DFT results

BaSrIn2P2 [P-3m1] / LDA / c44 40.45 GPa / Hill-averaged Poisson ratio 0.286 / longitudinal sound velocity vl (polycrystalline) 4.042 km s⁻¹ / shear sound speed (polycrystalline) 2.212 km s⁻¹ / elastic-constant Debye temperature TD 242.8 K
tetragonal HfTiNbSn [P4mm] / MACE-MPA-0 (machine-learned potential) / c44 61.70 GPa / Hill-averaged Poisson ratio 0.350 / longitudinal sound velocity vl (polycrystalline) 4.403 km s⁻¹ / shear sound speed (polycrystalline) 2.114 km s⁻¹ / elastic-constant Debye temperature TD 262.3 K
trigonal CaMg5P4 [P-3m1] / PET-OMAD-S (machine-learned potential) / c44 36.93 GPa / Hill-averaged Poisson ratio 0.261 / longitudinal sound velocity vl (polycrystalline) 6.611 km s⁻¹ / shear sound speed (polycrystalline) 3.760 km s⁻¹ / elastic-constant Debye temperature TD 457.1 K
CuAl3P2Se2 [P-4m2] / PET-OMAD-S (machine-learned potential) / c44 46.24 GPa / Hill-averaged Poisson ratio 0.301 / longitudinal sound velocity vl (polycrystalline) 5.836 km s⁻¹ / shear sound speed (polycrystalline) 3.112 km s⁻¹ / elastic-constant Debye temperature TD 376.2 K
RbNaAg2Se2 [P-3m1] / PET-MAD-S 1.6 (machine-learned potential) / c44 13.65 GPa / Hill-averaged Poisson ratio 0.286 / longitudinal sound velocity vl (polycrystalline) 3.119 km s⁻¹ / shear sound speed (polycrystalline) 1.707 km s⁻¹ / elastic-constant Debye temperature TD 191.7 K
trigonal MgCdBe2S4 [P3m1] / SevenNet-l3i5+D3(BJ) (machine-learned potential) / c44 4.15 GPa / Hill-averaged Poisson ratio 0.409 / longitudinal sound velocity vl (polycrystalline) 5.473 km s⁻¹ / shear sound speed (polycrystalline) 2.142 km s⁻¹ / elastic-constant Debye temperature TD 273.7 K